Na2LaInF8 [Pmmm]; DFT (r2SCAN); mean electron effective mass: 0.77 electron masses